DFT results

Within r2SCAN+rVV10, RbH$_{2}$SI (Pmma, orthorhombic) is found to have a band center ε_5p − E$_{VBM}$ of occupied I states of -0.48 eV.
Rb2SnTe2 (Cmc21) was studied in r2SCAN+rVV10, where its band center ε_5s − E$_{VBM}$ of occupied Te states equals -10.18 eV, its tellurium 5p occupation number per atom equals 4.8 and its band center ε_5p − E$_{VBM}$ of occupied Te states equals -1.41 eV.
Within r2SCAN+rVV10, BaGdAuSe$_{2}$S (Cmcm, orthorhombic) is found to have a band center ε_5d − E$_{VBM}$ of occupied Au states of -3.87 eV, a selenium 4p occupation number per atom of 4.9, a band center ε_4p − E$_{VBM}$ of occupied Se states of -2.38 eV, a sulfur 3p occupation number per atom of 4.9 and a band center ε_3p − E$_{VBM}$ of occupied S states of -3.23 eV.
Rb$_{2}$SnTeSe$_{2}$ (P$\bar{1}$, triclinic) was studied in r2SCAN+rVV10, where its band center ε_5s − E$_{VBM}$ of occupied Te states equals -9.70 eV, its tellurium 5p occupation number per atom equals 4.8, its band center ε_5p − E$_{VBM}$ of occupied Te states equals -0.89 eV, its selenium 4p occupation number per atom equals 4.8 and its band center ε_4p − E$_{VBM}$ of occupied Se states equals -1.64 eV.